Simulation summary

According to r2SCAN+U, the (110) surface plane of CrTiMoO6 [P-421m] has an adsorption energy of O of 0.35 eV.